DFT results

FeCu4Al5 in P4/mmm by r2SCAN -> cell volume V (10 atoms) 126.5 Å³
orthorhombic La2AlTe in Cmcm by HSE06 -> cell volume V 514.1 Å³, number of formula units Z 4
hexagonal diamond Si in P63/mmc by PBE -> cell volume V 81.58 Å³, number of atoms in the cell 4
tetragonal LaFeAl2O6 in P4/mmm by PBEsol (remark: not the ground state) -> cell volume V 100.9 Å³, number of atoms in the cell 10, volume per atom 10.09 Å³
monoclinic ScGa2AlO6 in Cm by SevenNet-l3i5 (machine-learned potential) -> cell volume V 225.7 Å³, number of atoms in the cell 20
tetragonal CaLuSeS in P4mm by HSE06 -> cell volume V 178.1 Å³, number of formula units Z 2, volume per atom 22.27 Å³
tetragonal ReRuBe2Si2 in P4mm by PBE -> cell volume V 69.60 Å³, number of atoms in the cell 6
rhombohedral Mg2TaWO6 in R3 by r2SCAN+U -> cell volume V (hexagonal axes, Z = 3) 333.9 Å³, volume per atom 11.13 Å³
rhombohedral Sb2Se3 in R-3m by r2SCAN+D4 -> cell volume V (hexagonal axes, 15 atoms) 410.0 Å³
orthorhombic Sr2ZnP2 in Ibam by r2SCAN -> cell volume V 501.9 Å³, number of formula units Z 4
orthorhombic Pd3Co2 in Cmmm by PBEsol -> cell volume V (Z = 2) 131.6 Å³
rhombohedral B3N2As in R32 by rVV10 -> cell volume V (hexagonal axes) 482.0 Å³, number of atoms in the cell 36
trigonal Ga2AlBP3Sb in P3m1 by PBEsol -> cell volume V 158.1 Å³, number of atoms in the cell 8
orthorhombic SrCuGa2Sn in Imm2 by BLYP -> cell volume V 241.8 Å³, number of formula units Z 2
trigonal TaSnSe4 in P-3m1 by PBE+D3(BJ) -> cell volume V 140.0 Å³, number of formula units Z 1, volume per atom 23.33 Å³
tetragonal HfPt6Sb in P4/mmm by r2SCAN -> cell volume V (Z = 1) 131.2 Å³
tetragonal ScHfRuIn in P4mm by r2SCANh -> cell volume V (4 atoms) 76.08 Å³, volume per atom 19.02 Å³
trigonal In4Al2N3P3 in P3m1 by PET-OMat-S (machine-learned potential) -> cell volume V 228.6 Å³, number of atoms in the cell 12
orthorhombic La4Sb3O4 in Amm2 by r2SCAN+rVV10 -> cell volume V 511.7 Å³, number of atoms in the cell 22
tetragonal YFeRuGe2 in I-4m2 by r2SCAN -> cell volume V 170.5 Å³, number of atoms in the cell 10
hexagonal BaSr2Zn3Si3 in P-6m2 by r2SCAN -> cell volume V (Z = 1) 223.8 Å³
Ag2IrBr6 in Fm-3m by PBEsol -> cell volume V (36 atoms) 924.1 Å³, volume per atom 25.67 Å³
theta-TaN in P-6m2 by SevenNet-0 (machine-learned potential) -> cell volume V (Z = 1) 21.89 Å³
orthorhombic La2CaNi2 in Cmmm by PBEsol -> cell volume V (10 atoms) 254.1 Å³